{"compound": "NiMn2S2Se", "space_group": "No. 156", "method": "DFT-PBE", "remark": "doubtful; another spin order may be lower", "total spin moment [μB per formula unit]": 7.44}
{"compound": "Fe5Ni", "space_group": "P4/mmm", "method": "SCAN+rVV10", "remark": "not the ground state", "total spin moment [μB per formula unit]": 14.46}
{"compound": "Zn2Ir6B", "space_group": "No. 225", "method": "DFT-r2SCAN", "total spin moment [μB per formula unit]": 0.00}
{"compound": "Nb3SnC2", "space_group": "P63/mmc", "method": "DFT-r2SCAN", "total spin moment [μB per formula unit]": 0.00}
{"compound": "Heusler Ru2TiGa", "space_group": "Fm-3m", "method": "DFT-PBE", "total spin moment [μB per formula unit]": 0.00}
{"compound": "Al2NiSr2O7", "space_group": "No. 113", "method": "DFT-r2SCAN", "total spin moment [μB per formula unit]": 0.00}
{"compound": "Pb3HgGd2", "space_group": "No. 65", "method": "DFT-r2SCAN", "total spin moment [μB per formula unit]": 0.00}
{"compound": "Cd4Ta3SbO14", "space_group": "Pmma", "method": "DFT-r2SCAN", "total spin moment [μB per formula unit]": 0.00}
{"compound": "Ti2MnO4", "space_group": "No. 227", "method": "DFT-PBEsol", "remark": "another spin order may be lower", "total spin moment [μB per formula unit]": 3.72}
{"compound": "Pd2La2O5", "space_group": "No. 84", "method": "DFT-HSE06", "total spin moment [μB per formula unit]": 0.00}
{"compound": "AuCo3N", "space_group": "No. 115", "method": "DFT-PBEsol", "remark": "not the ground state", "total spin moment [μB per formula unit]": 0.00}
{"compound": "SnBrF", "space_group": "No. 40", "method": "DFT-r2SCAN", "total spin moment [μB per formula unit]": 0.00}
{"compound": "Co4SbTe3", "space_group": "No. 194", "method": "DFT-r2SCAN", "total spin moment [μB per formula unit]": 5.27}
{"compound": "AlPt12Cr3", "space_group": "No. 123", "method": "PBEsol+SOC", "total spin moment [μB per formula unit]": 7.68}
{"compound": "Cr5Al", "space_group": "Cmmm", "method": "N12", "remark": "doubtful; other calculations of this phase find no net moment", "total spin moment [μB per formula unit]": 2.17}
{"compound": "ZnMg3Se4", "space_group": "No. 215", "method": "DFT-r2SCAN", "total spin moment [μB per formula unit]": 0.00}
{"compound": "tantalum oxydichloride", "space_group": "No. 191", "method": "DFT-r2SCAN", "total spin moment [μB per formula unit]": 0.00}
{"compound": "Ir5Sc3Si2", "space_group": "No. 127", "method": "DFT-r2SCAN", "total spin moment [μB per formula unit]": 0.00}
{"compound": "CoPSe", "space_group": "Pmn21", "method": "r²SCAN+rVV10", "total spin moment [μB per formula unit]": 0.00}
{"compound": "RbAu", "space_group": "P-1", "method": "DFT-r2SCAN", "total spin moment [μB per formula unit]": 0.00}
{"compound": "SmB5C", "space_group": "No. 99", "method": "SCAN+rVV10", "remark": "another spin order may be lower", "total spin moment [μB per formula unit]": 5.93}
{"compound": "MnCu2F6", "space_group": "P21/c", "method": "DFT-r2SCAN", "total spin moment [μB per formula unit]": 3.00}
{"compound": "SnCoMn2", "space_group": "No. 216", "method": "DFT-r2SCAN", "remark": "other calculations of this phase find no net moment", "total spin moment [μB per formula unit]": 9.00}
{"compound": "CoRhF6", "space_group": "R-3", "method": "r²SCAN-L", "total spin moment [μB per formula unit]": 4.00}